First-principles data

Crystal; Symmetry; Functional; Remark; Result
Ti4AlSn; C2/m; r²SCAN; -; "ε1 at 633 nm 2.4; absorptive part ε2 of the complex permittivity for 633 nm light 23"
ordered Zr2BiAs0.5P0.5; P-3m1; r²SCAN; -; "plasma energy 2.19 eV; root-mean-square Fermi velocity 3.73 ×10⁵ m/s; ρ0λ product 43.4 ×10⁻¹⁶ Ω m²; minimum plasma frequency 1.86 eV; highest plasma frequency ωp in any direction 2.34 eV; ρλ product along the best axis 37.6 ×10⁻¹⁶ Ω m²"
O16P4Sb3Sn; Pm; r²SCAN; -; "electric field gradient (EFG) Vzz at tin nuclei -10.8 ×10²¹ V/m²; asymmetry parameter of the electric field gradient at Sn 0.36"
AsCa4P2; I-42d; r²SCAN; -; ρλ along the worst axis 31.1 ×10⁻¹⁶ Ω m²
Li2Cd5O5; C2/m; r²SCAN; -; "electric field gradient (EFG) Vzz at lithium nuclei -0.15 ×10²¹ V/m²; asymmetry parameter of the electric field gradient at Li 0.58; modulus of the lithium nuclear quadrupole coupling e²Qq/h 0.144 MHz; highest-frequency Li NQR line 0.076 MHz"
DyTe2Tl; R-3m; r²SCAN+rVV10; without LO-TO splitting; maximum zone-center phonon frequency (no LO-TO splitting) 142 cm⁻¹
C8H12N2O6; P21/c; r²SCAN+rVV10; -; calculated minimum direct energy gap 3.80 eV
AuIr2Y5; I4/mcm; r²SCAN; metallic, and in good metals electrons carry most of the heat; "Pugh ratio (K/G) 3.55; P-wave velocity VP 3.47 km s⁻¹; shear-wave speed cs 1.57 km s⁻¹; average acoustic velocity 1.77 km s⁻¹; θD 182 K; lower limit of lattice thermal conductivity 0.44 W/mK"